DFT results

| Compound | Theory | Remark | EWF [eV] |
|---|---|---|---|
| crystalline MoNb electrode on a-ZrO$_2$ | DFT-r2SCAN | a learned potential made the glass; this method failed its lab check | 3.785 |
| Cr3Ti on amorphous ZrO2 | DFT-r2SCAN | a learned potential made the glass; this method failed a lab check: effective work function on HfO₂ | 3.93 |